DFT results

RbTl2PuCl8 (#10); r2SCAN+rVV10; energy above hull 108 meV/atom; cohesive energy 3.32 eV/atom; states at Fermi level 0.08 per eV per atom; unenhanced Sommerfeld coefficient 2.3 mJ/(mol K²); density 4.59 g/cm³; formation energy with spin-orbit coupling -1.664 eV/atom
ScCu4Ga2 (#166); DFT (r2SCAN); energy above hull 74 meV/atom; cohesive energy 3.84 eV/atom; states at Fermi level 0.52 per eV per atom; unenhanced Sommerfeld coefficient 8.47 mJ/(mol K²); density 7.23 g/cm³
HfZr5In2 (Pbam); DFT (r2SCAN); energy above hull 3 meV/atom; cohesive energy 5.23 eV/atom; states at Fermi level 0.71 per eV per atom; unenhanced Sommerfeld coefficient 13.28 mJ/(mol K²); density 8.10 g/cm³; formation energy with spin-orbit coupling -0.279 eV/atom
Sr21In8Pb7 (#225); DFT (r2SCAN); energy above hull 6 meV/atom; cohesive energy 2.78 eV/atom; states at Fermi level 0.67 per eV per atom; unenhanced Sommerfeld coefficient 56.5 mJ/(mol K²); density 5.16 g/cm³; formation energy with spin-orbit coupling -0.671 eV/atom
CrU2N3 (Immm); DFT (r2SCAN); energy above hull 27 meV/atom; cohesive energy 6.16 eV/atom; states at Fermi level 0.69 per eV per atom; unenhanced Sommerfeld coefficient 9.78 mJ/(mol K²); density 12.16 g/cm³; formation energy with spin-orbit coupling -1.395 eV/atom
Mg6Pd2In (Immm); DFT (r2SCAN); energy above hull 21 meV/atom; cohesive energy 2.70 eV/atom; states at Fermi level 0.32 per eV per atom; unenhanced Sommerfeld coefficient 6.84 mJ/(mol K²); density 4.31 g/cm³
Ba5AgAu4 (#123); DFT (r2SCAN); energy above hull 30 meV/atom; cohesive energy 3.33 eV/atom; states at Fermi level 0.87 per eV per atom; unenhanced Sommerfeld coefficient 20.5 mJ/(mol K²); density 8.21 g/cm³; formation energy with spin-orbit coupling -0.644 eV/atom
RbTcI6 (#12); r2SCAN+rVV10; energy above hull 92 meV/atom; cohesive energy 2.52 eV/atom; states at Fermi level 0.36 per eV per atom; unenhanced Sommerfeld coefficient 6.80 mJ/(mol K²); density 4.71 g/cm³; formation energy with spin-orbit coupling -0.501 eV/atom
MgAg6In2 (#136); DFT (r2SCAN); energy above hull 15 meV/atom; cohesive energy 2.72 eV/atom; states at Fermi level 0.27 per eV per atom; unenhanced Sommerfeld coefficient 5.76 mJ/(mol K²); density 9.02 g/cm³
ScAgGe (#62); DFT (r2SCAN); energy above hull 8 meV/atom; cohesive energy 4.19 eV/atom; states at Fermi level 0.11 per eV per atom; unenhanced Sommerfeld coefficient 0.78 mJ/(mol K²); density 6.78 g/cm³
TaNb2Zn (#123); DFT (r2SCAN); energy above hull 57 meV/atom; cohesive energy 5.61 eV/atom; states at Fermi level 0.83 per eV per atom; unenhanced Sommerfeld coefficient 7.84 mJ/(mol K²); density 10.55 g/cm³; formation energy with spin-orbit coupling -0.041 eV/atom
Zr2NiGa8 (#123); DFT (r2SCAN); energy above hull 34 meV/atom; cohesive energy 3.97 eV/atom; states at Fermi level 0.30 per eV per atom; unenhanced Sommerfeld coefficient 7.8 mJ/(mol K²); density 7.34 g/cm³
Li3Fe2O6 (#12); r2SCAN+U; energy above hull 90 meV/atom; states at Fermi level 0.05 per eV per atom; unenhanced Sommerfeld coefficient 1.4 mJ/(mol K²); density 3.80 g/cm³
Ca2Ni4PtGe3 (#115); DFT (r2SCAN); energy above hull 89 meV/atom; cohesive energy 4.51 eV/atom; states at Fermi level 0.76 per eV per atom; unenhanced Sommerfeld coefficient 17.8 mJ/(mol K²); density 7.46 g/cm³; formation energy with spin-orbit coupling -0.500 eV/atom
Y2Pt3Sn5 (#72); DFT (r2SCAN); energy above hull 140 meV/atom; cohesive energy 4.86 eV/atom; states at Fermi level 0.32 per eV per atom; unenhanced Sommerfeld coefficient 7.5 mJ/(mol K²); density 9.90 g/cm³; formation energy with spin-orbit coupling -0.683 eV/atom
Sc4GeTe2S (#10); DFT (r2SCAN); energy above hull 22 meV/atom; cohesive energy 4.90 eV/atom; states at Fermi level 0.41 per eV per atom; unenhanced Sommerfeld coefficient 7.76 mJ/(mol K²); density 5.02 g/cm³; formation energy with spin-orbit coupling -1.455 eV/atom
MgPd2Pt (#225); DFT (r2SCAN); energy above hull 97 meV/atom; cohesive energy 4.32 eV/atom; states at Fermi level 0.38 per eV per atom; unenhanced Sommerfeld coefficient 3.56 mJ/(mol K²); density 11.63 g/cm³; formation energy with spin-orbit coupling -0.425 eV/atom
La4In5S13 (#55); DFT (r2SCAN); energy above hull 23 meV/atom; cohesive energy 4.55 eV/atom; states at Fermi level 0.12 per eV per atom; unenhanced Sommerfeld coefficient 6.4 mJ/(mol K²); density 4.91 g/cm³; vs lab value: density 4.99 g/cm³ (Nd4In5S13 type, X-ray density, X-ray diffraction)
CrMn6SnN2 (#123); DFT (r2SCAN); energy above hull 37 meV/atom; cohesive energy 3.88 eV/atom; states at Fermi level 0.43 per eV per atom; unenhanced Sommerfeld coefficient 10.2 mJ/(mol K²); density 6.66 g/cm³; formation energy with spin-orbit coupling -0.309 eV/atom
Y4SbTe7 (P-4m2); r2SCAN+rVV10; energy above hull 61 meV/atom; cohesive energy 4.50 eV/atom; states at Fermi level 0.14 per eV per atom; unenhanced Sommerfeld coefficient 4.0 mJ/(mol K²); density 6.62 g/cm³; formation energy with spin-orbit coupling -1.355 eV/atom
CaRh3SnGe (#187); DFT (r2SCAN); energy above hull 44 meV/atom; cohesive energy 4.90 eV/atom; states at Fermi level 0.39 per eV per atom; unenhanced Sommerfeld coefficient 5.58 mJ/(mol K²); density 8.10 g/cm³; formation energy with spin-orbit coupling -0.642 eV/atom
Hf2Pt2Cu2InAl (#115); DFT (r2SCAN); energy above hull 39 meV/atom; cohesive energy 5.44 eV/atom; states at Fermi level 0.36 per eV per atom; unenhanced Sommerfeld coefficient 6.72 mJ/(mol K²); density 12.95 g/cm³; formation energy with spin-orbit coupling -0.708 eV/atom
BaAg10In2 (#69); DFT (r2SCAN); energy above hull 72 meV/atom; cohesive energy 2.81 eV/atom; states at Fermi level 0.29 per eV per atom; unenhanced Sommerfeld coefficient 8.8 mJ/(mol K²); density 8.94 g/cm³
NiAs-type RhTe; DFT (r2SCAN); energy above hull 54 meV/atom; cohesive energy 4.20 eV/atom; states at Fermi level 0.58 per eV per atom; unenhanced Sommerfeld coefficient 2.74 mJ/(mol K²); density 9.58 g/cm³; formation energy with spin-orbit coupling -0.331 eV/atom
PrRhC2 (#38); DFT (r2SCAN); energy above hull 11 meV/atom; states at Fermi level 0.18 per eV per atom; unenhanced Sommerfeld coefficient 1.72 mJ/(mol K²); density 7.57 g/cm³
Sr2Ir4GaGe3 (P-4m2); DFT (r2SCAN); energy above hull 32 meV/atom; cohesive energy 5.33 eV/atom; states at Fermi level 0.39 per eV per atom; unenhanced Sommerfeld coefficient 9.2 mJ/(mol K²); density 10.9 g/cm³; formation energy with spin-orbit coupling -0.657 eV/atom
La2YNi2 (Cmmm); DFT (r2SCAN); energy above hull 78 meV/atom; cohesive energy 4.46 eV/atom; states at Fermi level 0.66 per eV per atom; unenhanced Sommerfeld coefficient 7.80 mJ/(mol K²); density 6.43 g/cm³
TiCu4Al (#65); DFT (r2SCAN); energy above hull 4 meV/atom; cohesive energy 4.20 eV/atom; states at Fermi level 0.31 per eV per atom; unenhanced Sommerfeld coefficient 4.38 mJ/(mol K²); density 7.20 g/cm³
CoAl5 (I4/mcm); DFT (r2SCAN); energy above hull 30 meV/atom; cohesive energy 4.01 eV/atom; states at Fermi level 0.25 per eV per atom; unenhanced Sommerfeld coefficient 3.54 mJ/(mol K²); density 3.51 g/cm³
LaMg7Ni5 (#44); DFT (r2SCAN); energy above hull 81 meV/atom; cohesive energy 3.10 eV/atom; states at Fermi level 0.49 per eV per atom; unenhanced Sommerfeld coefficient 15.1 mJ/(mol K²); density 4.55 g/cm³
Sc4Ir2In5 (#10); DFT (r2SCAN); energy above hull 9 meV/atom; cohesive energy 4.53 eV/atom; states at Fermi level 0.54 per eV per atom; unenhanced Sommerfeld coefficient 14.0 mJ/(mol K²); density 8.12 g/cm³; formation energy with spin-orbit coupling -0.679 eV/atom
Sc3InS (Pm-3m); DFT (r2SCAN); energy above hull 112 meV/atom; cohesive energy 4.51 eV/atom; states at Fermi level 0.49 per eV per atom; unenhanced Sommerfeld coefficient 5.75 mJ/(mol K²); density 4.22 g/cm³